CaAgAl4 (space group F-43m, #216) | revTPSS | conventional cell volume 465.0 Å³ | number of formula units Z 4 | volume per atom 19.37 Å³
PbZn16Sn7O32 (space group C2/m) | r²SCANh | conventional cell volume (112 atoms) 1296 Å³
PdSi3P2 (space group P1, #1) | DFT-HSE06 | conventional cell volume 203.6 Å³ | number of formula units Z 2 | volume per atom 16.97 Å³
VW2GeSi5 (space group I4mm, #107) | DFT-PBE | conventional cell volume (18 atoms) 246.7 Å³
LiMoO2 (space group R-3m) | r²SCAN+U | conventional cell volume (hexagonal axes) 121.6 Å³ | number of formula units Z 3
TiNiGePb (space group Pmn21, #31) | optB88-vdW | conventional cell volume 150.8 Å³ | number of atoms in the cell 8 | volume per atom 18.85 Å³
TiMoC (space group P3m1) | DFT-PBE | conventional cell volume (Z = 1) 38.13 Å³
NbMo3 (space group Immm, #71) | DFT (LDA) | conventional cell volume (Z = 2) 124.6 Å³ | volume per atom 15.58 Å³